Calculated properties

Q: What does DFT (r2SCAN) give for ScCu4Zn4 in I4/mmm?
A: The reflectivity (450 nm) is 58 %, the reflectivity (550 nm) is 66 %, the reflectivity (633 nm) is 70 % and the reflectivity (650 nm) is 69 %.

Q: What does DFT-PBEsol give for Mg5Se4Te in I4/mmm?
A: The lowest zone-center optical phonon frequency (negative if imaginary) is 49.20 cm⁻¹, the energy at which optical absorption first reaches 10 per micrometre is 3.209 eV, the optical reflectivity at a wavelength of 589 nm is 25.79 %, the index of refraction n for 589 nm light is 3.063, the k at 589 nm is 0.018 and the index of refraction n for 193 nm light is 2.235.

Q: What does r²SCAN+rVV10 give for Fm-3m Ni(111) on P63/mmc Pt2Si3(0001)?
A: The ideal work of separation is 3.66 J m⁻², the shortest nearest-neighbor distance across the interface is 2.16 angstrom and the work function of Ni minus that of Pt₂Si₃ is 0.42 eV.

Task: estimate the HSE06 + spin-orbit coupling result for conduction electrons in thenardite-type Ag₂SO₄.
Answer: 900 K Seebeck coefficient when doped to 1e+18 carriers per cubic centimeter -543 μV K⁻¹, 900 K Seebeck coefficient when doped to 1e+19 carriers per cubic centimeter -346 μV K⁻¹ and 900 K Seebeck coefficient when doped to 1e+20 carriers per cubic centimeter -163 μV K⁻¹

Q: What does PET-OMat-S (machine-learned potential) give for HfZrPt4Ni2 in I4/mmm?
A: The G_VRH is 100.3 GPa, the Hill-averaged Young's modulus is 260.2 GPa, the ω_max(Γ) of the simulation cell is 209.6 cm⁻¹, the formation energy referenced to the P4/mmm phases of HfPt₂Ni and ZrPt₂Ni is 1.405 meV/atom, the VRH Poisson's ratio is 0.297 and the longitudinal sound speed in the polycrystalline material is 4.694 km s⁻¹.

Task: estimate the DFT (r2SCAN) result for tetragonal NbRhPdCu in I4̄m2.
Answer: niobium 4d occupation number per atom 4.1, occupied Nb 4d band centre relative to EF -2.99 eV, rhodium 4d occupation number per atom 8.3, occupied Rh 4d band centre relative to EF -2.78 eV, palladium 4d occupation number per atom 9.2 and occupied Pd 4d band centre relative to EF -3.88 eV

Task: estimate the r²SCAN+rVV10 result for Fm-3m Pt(100) on Pm-3m HoHg(100).
Answer: ideal work of separation 5.43 J m⁻², shortest nearest-neighbor distance across the interface 2.54 angstrom and work function of Pt minus that of HoHg 2.40 eV

Task: estimate the r²SCAN + spin-orbit coupling result for tetragonal Hg₂SnSiAs₄ in I4̄ (remark: The undoped crystal's own electrons and holes change the coefficient by 10 μV/K or more up to 10¹⁹ per cm³ at 300 K, up to 10²⁰ at 600 K and up to 10²⁰ at 900 K, and the second set's often at heavier doping and lower temperature too. Those values, of which some even have their sign reversed, hang on the gap, and on giving electrons and holes the same relaxation time. r2SCAN usually makes a gap too narrow).
Answer: intrinsic thermopower at 300 K -57 μV K⁻¹, intrinsic thermopower at 600 K -43 μV K⁻¹ and intrinsic thermopower at 900 K -38 μV K⁻¹